Within r2SCAN+U ΔSCF, NaLi₃Se₂ (space group P-4m2) is found to have a Stokes shift of Eu²⁺ of 0.28 eV and a depth of Eu²⁺'s 5d level below the conduction band of 0.74 eV.